| Formula | Space group | System | Method | Remark | Result |
|---|---|---|---|---|---|
| rhombohedral cadmium aluminum bismuth telluride (CdAlBiTe) | R3m | T = 300 K | r2SCAN+rVV10 | - | κ_lat (a axis) 6.4 W m-1 K-1; κ_L along b 6.4 W m-1 K-1; lattice thermal conductivity κ_l in the c direction 5.6 W m-1 K-1 |
| tetragonal ThAgPO | P4/nmm | T = 600 K | r²SCAN | These force constants put the top of the spectrum at 499 cm⁻¹, where frozen waves give 563, so the fit is doubtful | phonon thermal conductivity (κ_ph) 2.7 W m-1 K-1; k_L (no isotope scattering) 2.7 W m-1 K-1; lattice thermal conductivity at a grain size of 100 nm 2.3 W m-1 K-1; phonon thermal diffusivity D_ph 1.2 mm²/s; constant-volume volumetric heat capacity ρc_v 2.31 MJ/(m³ K); C_v-weighted anharmonic phonon linewidth as % of frequency 5.3 |
| monoclinic calcium niobium fluoride (CaNbF7) | P21/m | T = 300 K | r²SCAN | - | phonon thermal conductivity (κ_ph) 1.2 W m-1 K-1; k_L (no isotope scattering) 1.2 W m-1 K-1; lattice thermal conductivity at a grain size of 100 nm 1.2 W m-1 K-1; phonon thermal diffusivity D_ph 0.43 mm²/s; constant-volume volumetric heat capacity ρc_v 2.82 MJ/(m³ K); C_v-weighted anharmonic phonon linewidth as % of frequency 6.8 |
| berthierite (FeSb2S4) | - | T = 300 K | r²SCAN | - | κ_lat (a axis) 0.94 W m-1 K-1; κ_L along b 2.2 W m-1 K-1; lattice thermal conductivity κ_l in the c direction 0.73 W m-1 K-1 |
| trigonal strontium tantalum oxide (Sr4Ta2O9) | P-3c1 | T = 300 K | r²SCAN | - | phonon thermal conductivity (κ_ph) 1.8 W m-1 K-1; k_L (no isotope scattering) 1.8 W m-1 K-1; lattice thermal conductivity at a grain size of 100 nm 1.6 W m-1 K-1; phonon thermal diffusivity D_ph 0.84 mm²/s; constant-volume volumetric heat capacity ρc_v 2.19 MJ/(m³ K); C_v-weighted anharmonic phonon linewidth as % of frequency 3.8 |
| ZnCl2 | I-42d | at 300 K | r2SCAN+rVV10 | - | phonon thermal conductivity (κ_ph) 1.2 W m-1 K-1; k_L (no isotope scattering) 1.2 W m-1 K-1; lattice thermal conductivity at a grain size of 100 nm 0.99 W m-1 K-1; phonon thermal diffusivity D_ph 0.73 mm²/s; constant-volume volumetric heat capacity ρc_v 1.60 MJ/(m³ K); C_v-weighted anharmonic phonon linewidth as % of frequency 2.7 |
| orthorhombic NaCaAsO4 | Pnma | T = 300 K | r²SCAN | - | κ_lat (a axis) 3.1 W m-1 K-1; κ_L along b 4.2 W m-1 K-1; lattice thermal conductivity κ_l in the c direction 3.8 W m-1 K-1 |
| monoclinic gallium aluminum phosphide (GaAl2P3) | Cc | T = 300 K | r²SCAN | - | phonon thermal conductivity (κ_ph) 38 W m-1 K-1; k_L (no isotope scattering) 39 W m-1 K-1; lattice thermal conductivity at a grain size of 100 nm 12 W m-1 K-1; phonon thermal diffusivity D_ph 22 mm²/s; constant-volume volumetric heat capacity ρc_v 1.69 MJ/(m³ K); C_v-weighted anharmonic phonon linewidth as % of frequency 0.40 |
| rhombohedral lanthanum magnesium arsenide (LaMg3As3) | R-3 | T = 600 K | r2SCAN+rVV10 | - | κ_lat (a axis) 2.1 W m-1 K-1; κ_L along b 2.1 W m-1 K-1; lattice thermal conductivity κ_l in the c direction 2.1 W m-1 K-1 |
| hexagonal titanium germanide (Ti5Ge3) | P63/mcm | T = 600 K | r²SCAN | metallic, and in good metals electrons carry most of the heat; by r2SCAN, their part is 13 W/(m K) at 300 K; the lattice part leaves out scattering by electrons, so may be too high | κ_lat (a axis) 6.2 W m-1 K-1; κ_L along b 6.2 W m-1 K-1; lattice thermal conductivity κ_l in the c direction 9.8 W m-1 K-1 |
| tetragonal cadmium beryllium sulfide (CdBeS2) | P-4m2 | T = 600 K | r²SCAN | - | phonon thermal conductivity (κ_ph) 5.8 W m-1 K-1; k_L (no isotope scattering) 5.9 W m-1 K-1; lattice thermal conductivity at a grain size of 100 nm 3.8 W m-1 K-1; phonon thermal diffusivity D_ph 2.9 mm²/s; constant-volume volumetric heat capacity ρc_v 2.05 MJ/(m³ K); C_v-weighted anharmonic phonon linewidth as % of frequency 3.0 |
| BiMnO(AsO4) | P-1 | at 300 K | r2SCAN+U | - | phonon thermal conductivity (κ_ph) 3.0 W m-1 K-1; k_L (no isotope scattering) 3.0 W m-1 K-1; lattice thermal conductivity at a grain size of 100 nm 2.1 W m-1 K-1; phonon thermal diffusivity D_ph 1.3 mm²/s; constant-volume volumetric heat capacity ρc_v 2.30 MJ/(m³ K); C_v-weighted anharmonic phonon linewidth as % of frequency 2.8 |